Compound	Symmetry	Theory	Result
Al$_{8}$BaCu$_{4}$	I4/mmm	DFT (r2SCAN)	average Bader volume of Ba 22.6 Å3; average Bader volume of Cu 17.7 Å3; average Bader volume of Al 14.4 Å3
FHNa$_{2}$O	P2$_{1}$/m	r²SCAN+rVV10	average Bader volume of Na 8.1 Å3; average Bader volume of O 17.8 Å3; average Bader volume of H 2.8 Å3; average Bader volume of F 17.4 Å3
CuLaSrTe$_{3}$	Pnma	r²SCAN+rVV10	average Bader volume of Sr 20.8 Å3; average Bader volume of La 22.8 Å3; average Bader volume of Cu 16.9 Å3; average Bader volume of Te 43.0 Å3
AgAlAu$_{2}$Sr	I$\bar{4}$m2	DFT (r2SCAN)	average Bader volume of Sr 18.9 Å3; average Bader volume of Ag 20.8 Å3; average Bader volume of Au 29.5 Å3; average Bader volume of Al 12.5 Å3
Si$_{4}$TiZr	Amm2	DFT (r2SCAN)	average Bader volume of Zr 13.6 Å3; average Bader volume of Ti 10.0 Å3; average Bader volume of Si 17.3 Å3
C$_{16}$H$_{11}$NO$_{3}$	P$\bar{1}$	r²SCAN+rVV10	average Bader volume of C 10.0 Å3; average Bader volume of H 5.9 Å3; average Bader volume of O 16.9 Å3; average Bader volume of N 14.2 Å3
FN$_{2}$Ti$_{2}$	I4/mmm	DFT (r2SCAN)	average Bader volume of Ti 7.4 Å3; average Bader volume of N 12.4 Å3; average Bader volume of F 12.9 Å3
La$_{3}$O$_{2}$Se$_{2}$	C2/m	DFT (r2SCAN)	average Bader volume of La 21.8 Å3; average Bader volume of O 14.7 Å3; average Bader volume of Se 33.5 Å3
Ti4AlBi2	I4/mcm, tetragonal	DFT (r2SCAN)	average Bader volume of Ti 13.5 Å3; average Bader volume of Al 20.1 Å3; average Bader volume of Bi 34.4 Å3
CoPt$_{3}$Sc$_{4}$	I4/mmm	DFT (r2SCAN)	average Bader volume of Sc 10.2 Å3; average Bader volume of Co 18.3 Å3; average Bader volume of Pt 26.5 Å3
CuO$_{4}$Pr$_{2}$	Cmce	r²SCAN+U	average Bader volume of Pr 17.0 Å3; average Bader volume of Cu 8.2 Å3; average Bader volume of O 12.8 Å3
Cu$_{2}$NiPd$_{6}$	Fmmm	DFT (r2SCAN)	average Bader volume of Ni 10.8 Å3; average Bader volume of Pd 15.3 Å3; average Bader volume of Cu 10.8 Å3
Cs$_{2}$Te$_{6}$UY$_{2}$	C2/m	r²SCAN+rVV10	average Bader volume of Cs 40.4 Å3; average Bader volume of Y 16.6 Å3; average Bader volume of U 22.7 Å3; average Bader volume of Te 49.6 Å3
Hg2MnTe3	P3m1	r²SCAN+rVV10	average Bader volume of Hg 29.5 Å3; average Bader volume of Mn 17.7 Å3; average Bader volume of Te 41.2 Å3
TiC$_{2}$N$_{6}$H$_{12}$F$_{6}$	C2/m	r²SCAN+rVV10	average Bader volume of Ti 6.4 Å3; average Bader volume of C 4.2 Å3; average Bader volume of N 16.2 Å3; average Bader volume of H 2.6 Å3; average Bader volume of F 15.3 Å3
Ac2RuO5	I4/m	DFT (r2SCAN)	average Bader volume of Ac 21.6 Å3; average Bader volume of Ru 12.8 Å3; average Bader volume of O 14.8 Å3
Ir$_{5}$TaTi$_{6}$	Cmmm	DFT (r2SCAN)	average Bader volume of Ti 9.2 Å3; average Bader volume of Ta 17.9 Å3; average Bader volume of Ir 21.7 Å3
In$_{4}$MgY$_{5}$	P4/mmm	DFT (r2SCAN)	average Bader volume of Y 19.4 Å3; average Bader volume of Mg 26.5 Å3; average Bader volume of In 35.6 Å3
MnPaTiO6	C2/c	r²SCAN+U	average Bader volume of Mn 9.2 Å3; average Bader volume of Pa 15.7 Å3; average Bader volume of Ti 7.0 Å3; average Bader volume of O 12.9 Å3
CsYMnCl6	P312	r²SCAN+U+rVV10	average Bader volume of Cs 39.1 Å3; average Bader volume of Y 13.9 Å3; average Bader volume of Mn 11.4 Å3; average Bader volume of Cl 33.9 Å3
FrAlCl4	Pnma, orthorhombic	r²SCAN+rVV10	average Bader volume of Fr 42.8 Å3; average Bader volume of Al 4.5 Å3; average Bader volume of Cl 36.0 Å3
Bi2MgO5	P21/c	DFT (r2SCAN)	average Bader volume of Bi 17.1 Å3; average Bader volume of Mg 5.0 Å3; average Bader volume of O 15.6 Å3
La4NiSi3	Pmm2	DFT (r2SCAN)	average Bader volume of La 25.7 Å3; average Bader volume of Ni 22.4 Å3; average Bader volume of Si 26.0 Å3
S$_{3}$SeSn$_{2}$	Pmn2$_{1}$	r²SCAN+rVV10	average Bader volume of Sn 14.9 Å3; average Bader volume of Se 30.2 Å3; average Bader volume of S 28.0 Å3